Computed values

Within r2SCAN+rVV10 with HSE06 band edges, a film of SiO2(101) (P41212) on monoclinic Nb2O5(100) is found to have a ΔEv (SiO2 relative to Nb2O5) of -0.52 eV and a ΔEc (SiO2 relative to Nb2O5) of 2.93 eV.